Calculated properties

When In2Ga5P3As4 in R3m is calculated with PBEsol, the volume of the conventional unit cell (hexagonal axes, Z = 3) is 968.8 Å³.
We ran r2SCAN+rVV10 on InTeBr in P3m1, no. 156 and found that its volume of the conventional unit cell (Z = 1) is 110.7 Å³.
We ran PET-OMat-S (machine-learned potential) on PdAu3In3Sn3 in P3m1 and found that its volume of the conventional unit cell (Z = 1) is 239.2 Å³ and its volume per atom is 23.92 Å³.
We ran HSE06 on Pt4In3Sn in I4/mmm and found that its volume of the conventional unit cell is 285.5 Å³, its number of formula units Z is 2 and its volume per atom is 17.84 Å³.
We ran r2SCAN+rVV10 on RhTe<sub>2</sub> in C2/m, no. 12 and found that its volume of the conventional unit cell is 427.0 Å³ and its number of atoms in the cell is 18.
We ran PBE on BePtTa<sub>4</sub> in P4/nbm, no. 125 and found that its volume of the conventional unit cell (Z = 2) is 196.6 Å³.
We ran HSE06 on Fr<sub>6</sub>H<sub>2</sub>BrCl<sub>3</sub> in Cm, no. 8 and found that its volume of the conventional unit cell (24 atoms) is 1054 Å³.
We ran r2SCAN on Mg<sub>3</sub>Mo<sub>2</sub>O<sub>11</sub>Se in P-1, no. 2 and found that its volume of the conventional unit cell (34 atoms) is 410.7 Å³.
We ran r2SCAN on SnAuLi in P6<sub>3</sub>/mmc, no. 194 and found that its volume of the conventional unit cell (6 atoms) is 116.1 Å³.
When Sb<sub>2</sub>Se<sub>3</sub> in Pnma, no. 62 is calculated with PBE+D3(BJ), the volume of the conventional unit cell is 526.9 Å³ and the number of atoms in the cell is 20.
We ran PBE on Li<sub>2</sub>BrCl in P4/mmm, no. 123 and found that its volume of the conventional unit cell is 76.15 Å³, its number of formula units Z is 1 and its volume per atom is 19.04 Å³.
We ran PBEsol+U on SnNbSr<sub>2</sub>O<sub>6</sub> in I4/m, no. 87 and found that its volume of the conventional unit cell is 274.5 Å³ and its number of atoms in the cell is 20.
We ran HSE06 on Cu2ZnGeO4 in C222 and found that its volume of the conventional unit cell is 224.8 Å³ and its number of atoms in the cell is 16.
When FeTi<sub>3</sub> in Immm, no. 71 is calculated with PBEsol, the volume of the conventional unit cell (Z = 2) is 115.0 Å³.
We ran r2SCAN+D3(BJ)-ATM on HfTi2Sb in Cmcm and found that its volume of the conventional unit cell (16 atoms) is 308.2 Å³.
When Cd<sub>8</sub>Te<sub>6</sub>SeS in F-43m, no. 216 is calculated with Stillinger-Weber (force field), the volume of the conventional unit cell is 2043 Å³ and the number of formula units Z is 4.